When trigonal Ce2O6Pa (P-3m1, trigonal) is calculated with r2SCAN, the net magnetization is 0.1 μB per atom.

We ran r2SCAN on tetragonal Ge2InLa4 (I-42d, tetragonal) and found that its net magnetization is 0.0 μB per atom.

We ran r2SCAN on monoclinic CaN12NaNi2Ti8 (C2/m, monoclinic) (remark: the magnetic order is undecided) and found that its net magnetization is 0.1 μB per atom.

When monoclinic Ag2BeS4Si (Pc, monoclinic) is calculated with r2SCAN, the net magnetization is 0.0 μB per atom.